First-principles data

With DFT-r2SCAN, we obtain for Ga₆CdLiCa₂ (space group P-4m2) ((1,1) superlattice) a ρ of 5.102 g cm⁻³, a mean NN distance of 2.682 Å, a unit cell dimension a of 4.250 Å, a unit cell dimension c of 11.13 Å, a mean separation ⟨d⟩ between lithium and its 4 closest neighbors of 2.584 Å and a mean separation ⟨d⟩ between cadmium and its 4 closest neighbors of 2.685 Å.
Calculations on W₄TiC₅ (space group P6₃/mmc) with DFT-r2SCAN yield a ρ of 13.63 g cm⁻³, an energy relative to competing phases of -3 meV atom⁻¹, an energy of cohesion of 7.82 eV/atom and an electronic DOS g(EF) of 0.12 per eV per atom.
With r2SCAN+rVV10, we obtain for melt-quenched amorphous 69ZnO·12.9In₂O₃·14SnO₂·4.1Ga₂O₃ (remark: a learned potential made the glass) a mass density of 5.998 g cm⁻³, a Young's modulus of 97.747 GPa, a mean number of nearest neighbours around a cation of 4.661, a mean nearest-neighbour bond distance of 2.029 Å and a formation energy of -1.667 eV/atom.
With r2SCAN+rVV10, we obtain for melt-quenched amorphous Si₁₁Te₈Se₈₁ (remark: a learned potential made the glass) a mass density of 4.084 g cm⁻³, a Young's modulus of 12.218 GPa, a CN_avg of 2.227, a mean nearest-neighbour bond distance of 2.367 Å and a formation energy of -0.066 eV/atom.
Calculations on WPBi (space group I4/mmm) with r2SCAN+rVV10 yield a ρ of 11.58 g cm⁻³, a mean NN distance of 2.694 Å, a unit cell dimension a of 3.235 Å, a unit cell dimension c of 23.23 Å and a mean P-site bond distance (CN = 9) of 2.823 Å.
With DFT-r2SCAN, we obtain for CrTa₁₁ (space group Cmmm) a ρ of 16.08 g cm⁻³, a mean NN distance of 2.788 Å, a unit cell dimension a of 4.627 Å, a unit cell dimension b of 13.89 Å, a unit cell dimension c of 6.563 Å and an average distance from the Ta site to its first coordination shell of 2.970 Å.
With DFT-r2SCAN, we obtain for Ag18PdN6Se5O18 (space group P1) a ρ of 6.63 g cm⁻³, an energy relative to competing phases of 382 meV atom⁻¹ and an energy of cohesion of 3.11 eV/atom.
With DFT-r2SCAN, we obtain for amorphous W68Ta21Si11 (remark: a learned potential made the glass) a mass density of 16.758 g cm⁻³, a CN_avg of 12.62, a mean nearest-neighbour bond distance of 2.878 Å and a formation energy of 0.218 eV/atom.